Calculated properties

K2NaSbSe4 (I-42m) by r²SCAN+rVV10 shifted to the HSE06 gap → refractive index at 589 nm (E ⊥ c) 2.42, real part of the refractive index for E ∥ c at 589 nm 2.52
CuBaBr₃ (No. 14) by r²SCAN+rVV10 shifted to the HSE06 gap → refractive index n_a at 589 nm 1.93, refractive index n along [010] at λ = 589 nm 1.96, refractive index n for 589 nm light polarised normal to (001) 1.97